First-principles data

formula; symmetry; functional; result
Cs3KLi2Sb2; Pm; PET-MAD-S 1.6 (machine-learned potential); formation energy -0.59 eV/atom
Re2PS4I2; P-1; hybrid DFT (HSE06); calculated least direct gap 1.95 eV